First-principles data

With PBEsol+DMFT, we obtain for SrRhSn (P4/nmm, tetragonal) a γ of 7.446 mJ/(mol K²).
With PBEsol+DMFT, we obtain for a sheet of TiBi (P4/nmm) (2 layers) a γ of 3.896 mJ/(mol K²).
Calculations on Ta2Hf3CrN6 (C2/m, monoclinic) with PBEsol+DMFT yield a γ of 9.78 mJ/(mol K²).
Calculations on LaRh2AsP (I4mm, tetragonal) with PBEsol+DMFT yield a γ of 14.395 mJ/(mol K²).
Calculations on AlLaNi2As2 (P-3m1, trigonal) with PBEsol+DMFT yield a γ of 1.488 mJ/(mol K²).
With PBEsol+DMFT, we obtain for Al4Ru2CoCu (Amm2) (on the lattice of Ti4Ru2CoCu) a γ of 9.984 mJ/(mol K²).
With PBEsol+DMFT, we obtain for Rh2AuZn3 (Cmmm, orthorhombic) a γ of 2.658 mJ/(mol K²).
Calculations on Rh8Co (I4/mmm, tetragonal) (at 4 GPa) with PBEsol+DMFT yield a γ of 39.951 mJ/(mol K²).